Task: estimate the r2SCAN result for GdCu5 (F-43m).
Answer: states at the Fermi level 0.46 per eV per atom

Q: What does r2SCAN give for Ni2NdB2C (I4/mmm, No. 139)?
A: The states at the Fermi level is 0.36 per eV per atom.

Q: What does r2SCAN+rVV10 give for Ni2SnTe2 (P63/mmc)?
A: The states at the Fermi level is 0.61 per eV per atom.

Task: estimate the r2SCAN+rVV10 result for monoclinic silver antimony selenide (AgSbSe$_{2}$) (Cm).
Answer: states at the Fermi level 0.023 per eV per atom

Q: What does r2SCAN give for monoclinic Zr$_{3}$Ga$_{7}$ (C2/m)?
A: The states at the Fermi level is 0.39 per eV per atom.

Task: estimate the r2SCAN result for orthorhombic V$_{3}$Mo$_{3}$B$_{4}$ (Amm2).
Answer: states at the Fermi level 0.47 per eV per atom

Q: What does r2SCAN give for orthorhombic Ti$_{3}$InN (Cmcm)?
A: The states at the Fermi level is 0.66 per eV per atom.

Q: What does r2SCAN give for orthorhombic Ca$_{4}$Ni$_{13}$C$_{4}$ (Cmmm)?
A: The states at the Fermi level is 0.53 per eV per atom.